Calculated properties

Crystal & Symmetry & Method & Result \\
\hline
Hf3Pd12Zn & P4/mmm & r²SCAN & unit cell volume 248.0 Å³; number of formula units Z 1 \\
AgHf2Sb3 & P-4m2 & r²SCAN & unit cell volume (6 atoms) 136.8 Å³ \\
AlSc4N5 & R-3m & GGA-PBE & volume of the conventional unit cell (hexagonal axes) 326.4 Å³; number of formula units Z 3; volume per atom 10.88 Å³ \\
L12 TiPt3 & - & DFT-LDA & conventional cell volume 57.96 Å³; number of formula units Z 1; volume per atom 14.49 Å³ \\
BaSrHf2O6 & #65 & SevenNet-0+D3(BJ) (machine-learned potential) & unit cell volume (20 atoms) 284.7 Å³ \\
Cs2O6IBr & #8 & SevenNet-0 (machine-learned potential) & cell volume V 435.3 Å³; number of formula units Z 2; volume per atom 21.76 Å³ \\
Mg12Zn7Al2 & #143 & r²SCAN & volume of the unit cell (Z = 2) 776.6 Å³ \\
HfNi6Si6 & #191 & GGA-PBEsol & unit cell volume 155.5 Å³; number of atoms in the cell 13; volume per atom 11.96 Å³ \\
Sn4SSe3 & #74 & SevenNet-l3i5 (machine-learned potential) & volume of the conventional unit cell (32 atoms) 866.2 Å³; volume per atom 27.07 Å³ \\
AgCu4I5 & #82 & r²SCAN & volume of the unit cell (Z = 2) 575.4 Å³ \\
Ca3YSb3 & #161 & r2SCAN+rVV10 & unit cell volume (hexagonal axes) 1237 Å³; number of atoms in the cell 42; volume per atom 29.45 Å³ \\
Pb3ZnTe4 & #215 & SevenNet-l3i5 (machine-learned potential) & cell volume 346.8 Å³; number of atoms in the cell 8 \\
SnSi3O8 & Immm & MACE-MPA-0+D3(BJ) (machine-learned potential) & volume of the conventional unit cell 217.3 Å³; number of formula units Z 2; volume per atom 9.054 Å³ \\
Ga2NAs & #156 & PET-OMat-S (machine-learned potential) & cell volume 69.34 Å³; number of atoms in the cell 4 \\
Ni2SnBi & #187 & r²SCAN & cell volume V 216.6 Å³; number of atoms in the cell 12 \\
RbYHgI6 & #149 & r2SCAN+rVV10 & conventional cell volume (9 atoms) 404.9 Å³ \\
Ba6Bi3N2 & I4/mmm & MACE-MPA-0 (machine-learned potential) & unit-cell volume 900.4 Å³; number of atoms in the cell 22 \\
Na8Li9Fe4O16 & #1 & r2SCAN+U & volume of the unit cell (37 atoms) 418.5 Å³; volume per atom 11.31 Å³ \\
NbRhCo2 & P4/mmm & rSCAN & volume of the unit cell 50.56 Å³; number of formula units Z 1 \\
Ge3C & #156 & GFN1-xTB (tight binding) & unit cell volume 147.6 Å³; number of atoms in the cell 8 \\
LaRh2P2 & #139 & r²SCAN & unit cell volume (10 atoms) 178.0 Å³ \\
Na2BrCl & #123 & GGA-PBE & volume of the unit cell (4 atoms) 101.9 Å³ \\
MgCd3O4 & #6 & r²SCAN & unit-cell volume 243.2 Å³; number of atoms in the cell 16 \\
AuSnSe4 & #12 & r2SCAN+rVV10 & conventional cell volume 274.8 Å³; number of formula units Z 2 \\
Rb2TlLuCl6 & #123 & rev-vdW-DF2 & volume of the conventional unit cell 354.6 Å³; number of atoms in the cell 10 \\
Ca3CoO & #221 & r²SCAN & unit-cell volume 108.0 Å³; number of formula units Z 1 \\
YInHfS4 & #63 & r²SCAN & conventional cell volume (Z = 4) 714.0 Å³; volume per atom 25.50 Å³ \\
ZrIrSn & #190 & revPBE & cell volume 354.8 Å³; number of formula units Z 6; volume per atom 19.71 Å³ \\
Mg3Cd2ZnTe6 & #115 & GGA-PBEsol & unit-cell volume 392.3 Å³; number of atoms in the cell 12 \\
indium monotelluride & #140 & LAK & conventional cell volume (16 atoms) 598.6 Å³; volume per atom 37.41 Å³ \\
La3Si2 & P4/mbm & SevenNet-l3i5 (machine-learned potential) & unit cell volume 279.6 Å³; number of atoms in the cell 10 \\
CuAu-ordered Ga2PAs & P-4m2 & GGA-PBE & cell volume 88.95 Å³; number of atoms in the cell 4; volume per atom 22.24 Å³ \\